## Ca2Pt3InGa4 in P-4m2
r2SCAN results
E$_{hull}$: 51 meV/atom
cohesion energy: 4.31 eV per atom
density of states at the Fermi level: 0.44 per eV per atom
Sommerfeld constant without mass enhancement: 10.3 mJ/(mol K²)
ρ$_{calc}$: 8.99 g cm⁻³
formation energy per atom including spin-orbit coupling: -0.794 eV per atom